RhO(OH) [Pmn21] / r2SCAN+U / unit cell volume (8 atoms) 65.84 Å³
Be5GeO4N2 [P-4m2] / r2SCAN meta-GGA / unit cell volume 91.92 Å³ / number of atoms in the cell 12
TiWRuAg [P4mm] / MACE-MPA-0 (machine-learned potential) (remark: doubtful: it relaxed to a cell whose proportions differ from the given one's by over 8%) / unit cell volume (4 atoms) 63.18 Å³
rubidium palladium selenide Rb$_{2}$PdSe$_{2}$ [#71] / DFT (PBEsol) / unit cell volume 286.2 Å³ / number of atoms in the cell 10
yttrium iridium antimonide YIrSb [#62] / r2SCAN meta-GGA / unit cell volume (Z = 4) 254.5 Å³
lutetium scandium sulfide LuSc$_{2}$S$_{4}$ [#12] / HSE06 hybrid DFT / unit cell volume 293.2 Å³ / number of formula units Z 2
intermetallic HfZrNb$_{2}$Ga$_{2}$ [#123] / DFT (PBEsol) / unit cell volume 218.1 Å³ / number of formula units Z 2
calcium iridium boride Ca$_{2}$IrB [#160] / optB86b-vdW / unit cell volume (hexagonal axes, Z = 3) 266.4 Å³ / volume per atom 22.20 Å³
hafnium nitride HfN$_{2}$ [#140] / r2SCAN meta-GGA / unit cell volume 116.9 Å³ / number of formula units Z 4
Be$_{2}$Sn$_{2}$P$_{3}$Bi [#5] / HSE06 hybrid DFT / unit cell volume (16 atoms) 351.4 Å³
PtZrP$_{2}$Br$_{2}$ [#6] / rev-vdW-DF2 / unit cell volume 134.5 Å³ / number of formula units Z 1
Ba2N [R-3m] / PET-MAD-S 1.6 (machine-learned potential) / unit cell volume (hexagonal axes, 9 atoms) 308.2 Å³
yttrium titanium niobium nitride Y$_{2}$TiNb$_{3}$N$_{8}$ [#8] / r2SCAN meta-GGA / unit cell volume 323.7 Å³ / number of formula units Z 2 / volume per atom 11.56 Å³
InSO3H [P-1] / DFT (PBEsol) / unit cell volume 152.6 Å³ / number of atoms in the cell 12 / volume per atom 12.71 Å³
SiGe$_{2}$ [#20] / MACE-MPA-0 (machine-learned potential) / unit cell volume 491.1 Å³ / number of atoms in the cell 24
Ta6Zn2AlIn3 [I4mm] / PET-OMAD-S (machine-learned potential) / unit cell volume (24 atoms) 414.7 Å³ / volume per atom 17.28 Å³
CoNi3 [P4/mmm] / PET-OMat-S (machine-learned potential) / unit cell volume 43.09 Å³ / number of formula units Z 1
ScAuGe [F-43m] / AM05 / unit cell volume (12 atoms) 237.9 Å³
wurtzite HgTe / PET-MAD-S 1.6 (machine-learned potential) / unit cell volume (Z = 2) 142.4 Å³ / volume per atom 35.59 Å³
B$_{18}$O$_{21}$N$_{4}$ [#155] / HSE06 hybrid DFT / unit cell volume (hexagonal axes) 5552 Å³ / number of formula units Z 3 / volume per atom 43.04 Å³
intermetallic Pd$_{2}$AuSn$_{4}$ [#166] / r2SCAN meta-GGA / unit cell volume (hexagonal axes, Z = 3) 461.0 Å³
Ni$_{2}$SbTe$_{2}$ [#194] / r2SCAN meta-GGA / unit cell volume 217.3 Å³ / number of formula units Z 2
CsCl-type PdMg / BLYP / unit cell volume (Z = 1) 33.73 Å³
Cd$_{5}$SSe$_{3}$Te [#160] / r2SCAN meta-GGA / unit cell volume (hexagonal axes, 30 atoms) 879.6 Å³
zirconium boride Zr$_{2}$B [#160] / r2SCAN meta-GGA / unit cell volume (hexagonal axes) 307.8 Å³ / number of formula units Z 6
V$_{10}$Si$_{6}$P [#162] / r2SCAN meta-GGA / unit cell volume 218.6 Å³ / number of atoms in the cell 17
Li2PbGeTe2SSe [Cm] / DFT (PBEsol) / unit cell volume (16 atoms) 394.7 Å³ / volume per atom 24.67 Å³
intermetallic CrMnRh$_{4}$Al$_{2}$ [#123] / r2SCAN meta-GGA / unit cell volume 108.4 Å³ / number of atoms in the cell 8
cesium lithium scandium chloride Cs$_{2}$LiScCl$_{6}$ [#164] / PET-OMat-S (machine-learned potential) / unit cell volume (Z = 1) 302.1 Å³ / volume per atom 30.21 Å³
zirconium titanium nitride ZrTi$_{2}$N$_{3}$ [#139] / r2SCAN meta-GGA / unit cell volume (Z = 2) 125.9 Å³
YHf2B6 [P6/mmm] / mBEEF / unit cell volume 93.47 Å³ / number of atoms in the cell 9
thallium cobalt neptunium oxide Tl$_{2}$CoNp$_{3}$O$_{12}$ [#2] / r2SCAN+U / unit cell volume 318.1 Å³ / number of formula units Z 1